At the r2SCAN level, ScMo2C2H (Imm2) shows a cell volume V (Z = 2) of 133.6 Å³ and a volume per atom of 11.13 Å³.

At the optB86b-vdW level, tetragonal Ta2Te (P4/nmm, tetragonal) shows a unit cell volume (Z = 2) of 129.2 Å³ and a volume per atom of 21.53 Å³.

At the PET-OMAD-S (machine-learned potential) level, tetragonal Hg2ZnS2Se (I-4m2, tetragonal) shows a unit-cell volume of 289.6 Å³ and a number of atoms in the cell of 12.

According to r²SCAN+U, parabrandtite (Ca2Mn(AsO4)2·2H2O) has a unit cell volume of 206.0 Å³ and a number of formula units Z of 1.